Simulation summary

glassy Ge₀.₃₉As₀.₂₂Te₀.₃₉ | r2SCAN+rVV10 (remark: a learned potential made the glass; this method failed its lab check; its conductivities tend to be low) | κ_AF at 300 K: 0.161 W/m·K | thermal diffusivity at 300 K: 0.119 mm²/s
K2Zn(CN)4 [Fd-3m] | HSEsol | shear modulus of a randomly oriented polycrystal: 4.67 GPa | effective isotropic Young modulus Y: 12.9 GPa | ν (polycrystalline): 0.384 | elastic stiffness constant C11: 26.9 GPa | elastic stiffness constant C12: 14.4 GPa | elastic stiffness constant C13: 14.4 GPa
intermetallic Hf₅Pd₃ [P4/mmm, no. 123] | r²SCAN | shortest Hf–Pd distance: 2.83 Å
Br3 I1 Rb2 [P4₂/nmc, no. 137] | r2SCAN+rVV10 | electron mass m* in the basal (ab) plane: 41 m0 | effective mass of electrons along the crystallographic c axis: 0.17 m0
FeAlGe [I4mm] | r²SCAN | average energy of a set of vacancies: 0.53 eV
barium gadolinium copper oxide Ba₂GdCu₃O₆ [P4/mmm, no. 123] | Meep, on r2SCAN+U with the gap of HSE06 | wire-grid extinction ratio (ER) at λ = 248 nm: 9.0 dB | WGP transmittance at 248 nm: 72 %
antiperovskite Lu3AlC [Pm-3m] | r²SCAN | r²SCAN fraction of the positive part of CTE(300 K) compensated by modes with γ_i < 0: 0.00 % | direction-averaged CLTE at 300 K (full QHA with r2SCAN): 7.6 ×10⁻⁶ K⁻¹
BiBO₃ (bismuth orthoborate) [P2₁/c, no. 14], Si_B, growth conditions most conducive to defect formation | r2SCAN with HSE06 band edges | formation energy E_f of the defect with charge +1 for a Fermi level at the top of the valence band: -0.71 eV | formation energy E_f of the defect with charge 0 for a Fermi level at the top of the valence band: 2.55 eV | formation energy E_f of the defect with charge -1 for a Fermi level at the top of the valence band: 6.04 eV